First-principles data

| Formula | Space group | Theory | HSE06 bulk modulus (Reuss average) at 300 K [GPa] | HSE06 equilibrium volume at 300 K with phonon contributions [Å³ per atom] | Proportion of the positive thermal expansion contribution cancelled by negative-Grüneisen phonons at 300 K in HSE06 [%] |
|---|---|---|---|---|---|
| Ga2AlTe3 | C2/m | first-order quasi-harmonic phonons in HSE06+D3 (with r2SCAN's k-mesh correction) | 24.6 | 29.09 | 2 |